Computed values

Task: estimate the r²SCAN+rVV10 result for a film of Na2S(111) (Fm-3m) on Al4C3(0001) (R-3m).
Answer: work of separation 0.328 J/m², shortest distance across 2.66 Å and interface dipole -1.04 eV

Q: What does DFT-r2SCAN give for Hf2ZrNi4Bi2Sb2 (space group I-42m)?
A: The rms displacement along one axis at 298 K (Hf) is 0.064 Å, the rms displacement along one axis at 298 K (Zr) is 0.066 Å, the rms displacement along one axis at 298 K (Ni) is 0.072 Å, the rms displacement along one axis at 298 K (Bi) is 0.074 Å and the rms displacement along one axis at 298 K (Sb) is 0.068 Å.

Task: estimate the DFT-PBEsol result for Mg2Sc2Cu (space group I4/mmm).
Answer: elastic constant C33 60.19 GPa, elastic constant C44 52.89 GPa, Poisson's ratio (Hill average) 0.281, longitudinal speed of sound in a polycrystal 5.373 km/s, transverse speed of sound in a polycrystal 2.965 km/s and elastic Debye temperature 360.9 K

Q: What does HLE17 give for Sn2SSeTe2 (space group R3m)?
A: The density of states within about 0.2 eV of the Fermi level is 0.717 states/eV per atom.